PET-OMat-S (machine-learned potential) predicts that Mn2Cu9Sb (manganese copper antimonide) (P4/mmm, No. 123) has an average volume per atom of 13.3 A^3/atom. DFT-HSE06 gives NaMgScI6 (P312) a calculated band gap of 3.40 eV. rev-vdW-DF2 gives Sb4S2TeSeCl4 (Cm, No. 8) (remark: doubtful: it relaxed to a cell whose proportions differ from the given one's by over 8%) an average volume per atom of 28.1 A^3/atom. DFT-r2SCAN gives Ni2AlSi (nickel aluminum silicide) (P4/mmm, No. 123) an unscreened intraband plasma energy of 6.28 eV, a minimum principal-axis bare plasma energy ħω_p,min of 5.30 eV, a position of the lowest plasmon resonance of 20.32 eV, a solar absorptance of an opaque sample of 41 %, a visible light transmission (VLT) through a 10 nm film of 25 % and a hyperbolic window width of 0.00 eV. DFT-r2SCAN predicts that the Hf-Fe-Ga compound Hf2Fe3Ga4 (Fmmm, No. 69) has a number of 4p electrons per gallium atom in filled states of 2.3 and a DOS-weighted average of E − E_F over occupied Ga 4p states of -3.70 eV. r2SCAN+rVV10 predicts that BaPb2Te3 (barium lead telluride) (Immm, No. 71) has a DOS effective mass m_d* of the conduction band of 0.81 m_e, a 300 K effective density of conduction-band states N_C of 1.8e+19 per cm³, a CB1–CB2 separation of 0.13 eV, an effective hole mass of 0.33 m_e, a m_dh* of 0.56 m_e and a VB effective density of states at 300 K of 1e+19 per cm³. DFT-r2SCAN gives La3RhAl3Si2 (lanthanum rhodium aluminum silicide) (P-62m, No. 189) an Im ε_inter at ħω = 0.5 eV of 7.6, an Im ε_inter at ħω = 0.75 eV of 19, an Im ε_inter at ħω = 1 eV of 21, an Im ε_inter at ħω = 1.25 eV of 19, an Im ε_inter at ħω = 1.5 eV of 26 and an Im ε_inter at ħω = 2 eV of 25. DFT-PBEsol gives MgCdZn2Te4 (magnesium cadmium zinc telluride) (R3m, No. 160) a lowest ω_opt(Γ) (< 0 if imaginary) of 24.46 cm-1. DFT-HSE06 predicts that CaC2-III has a calculated E_g (direct) of 4.11 eV. r2SCAN+rVV10 and r2SCAN predicts that MgTe (magnesium telluride) (Fm-3m, No. 225) has a Fröhlich coupling constant α for electrons of 0.885, an electron polaron stabilization energy of 29 meV, an effective mass of the electron polaron of 0.28 m_e, a hole Fröhlich coupling constant of 1.76, a polaron binding energy for holes of 58 meV and an average LO phonon energy of 32 meV. DFT-r2SCAN gives PbMgCd2F8 (lead magnesium cadmium fluoride) (P2/m, No. 10) an electron effective mass of 0.96 m_e. r2SCAN+rVV10 shifted to the HSE06 gap predicts that NbS3-I (P-1) has a n(0) of 3.11, a high-frequency dielectric constant of 9.66, a refractive index at a wavelength of 589 nm of 3.43, a zero-frequency electronic birefringence Δn(0) of 0.487, a birefringence (λ = 589 nm) of 1.087 and a threshold energy for direct absorption of 1 per micrometer of 1.40 eV.